First-principles data

formula	space group	system	method	remark	result
As1 Ba1 F1	Cmcm	(001) in-plane biaxial strain of -2%	rev-vdW-DF2	-	mean atomic volume 23.4 Å^3/atom
rubidium beryllium chloride (RbBeCl3)	Cmc21	-	r²SCAN+rVV10	-	calculated smallest valence-to-conduction band separation at the same k-point 6.31 eV
C19H16N2O4	P1	-	r²SCAN+rVV10	-	elastic constant C11 17.1 GPa; elastic constant C12 8.6 GPa; elastic constant C13 11.9 GPa; elastic constant C22 22.1 GPa; elastic constant C23 3.6 GPa; elastic constant C33 127 GPa
CaMnTeO6	P-31c	-	r²SCAN+U and HSE06	-	static dielectric constant κ 10.4
Sr3Pa2PuAs6	C2/m	-	r²SCAN+rVV10	-	site-resolved magnetic moment (Pa) 0.37 Bohr magnetons; site-resolved magnetic moment (Pu) 4.85 Bohr magnetons
Ti5Ir3 intermetallic	Im-3m	-	DFT (PBEsol)	-	mean atomic volume 14.7 Å^3/atom
SnMo6Se8	R-3	-	r2SCAN meta-GGA	-	unscreened intraband plasma energy 1.27 eV; lowest unscreened intraband plasma energy over electric-field directions 1.14 eV; lowest-energy plasmon 22.30 eV; αs (opaque sample) 58 %; visible light transmittance of a 10 nm film 31 %; spectral width of the indefinite-permittivity range 0.00 eV
sodium bismuth selenide (NaBiSe2)	R-3m	-	r²SCAN+rVV10	-	absolute value of the nuclear quadrupole coupling constant of bismuth 24.4 MHz; highest Bi NQR frequency 4.06 MHz; main component Vzz of the EFG tensor at Se 0.197 ×10²¹ V/m²; η of the EFG at Se 0.00
zirconium tin sulfide (ZrSnS3)	Pnma	holes	r²SCAN + spin-orbit coupling	The undoped crystal's own electrons and holes change the coefficient by 10 μV/K or more up to 10¹⁸ per cm³ at 900 K, and the second set's often at heavier doping and lower temperature too. Those values hang on the gap, and on giving electrons and holes the same relaxation time. r2SCAN usually makes a gap too narrow. HSE06 gives these bands a gap of 1.52 eV	peak relaxation-time-normalized power factor at 300 K 5.5 ×10¹⁰ W/(m K² s); peak relaxation-time-normalized power factor at 600 K 12 ×10¹⁰ W/(m K² s); peak relaxation-time-normalized power factor at 900 K 17 ×10¹⁰ W/(m K² s)
rubidium beryllium scandium sulfide (RbBeScS3)	Cmcm	-	HSE06 hybrid DFT	-	calculated smallest valence-to-conduction band separation at the same k-point 3.18 eV; calculated band gap with SOC 3.12 eV
B19 WIr	-	-	rVV10	-	lowest zone-center optical phonon frequency (negative if imaginary) 91.36 1/cm
aluminum selenide (Al2Se3)	Cc	aluminum-on-selenium antisite defect, on the 4a site, fractional coordinates 0.15, 0.25, 0.89	HSE06 hybrid DFT	further charges may be stable	E(3+/2+) - E_VBM 0.50 eV; E_CBM - E(3+/2+) 2.47 eV; E(2+/+) - E_VBM 0.71 eV; E_CBM - E(2+/+) 2.26 eV; E(+/0) - E_VBM 1.43 eV; E_CBM - E(+/0) 1.54 eV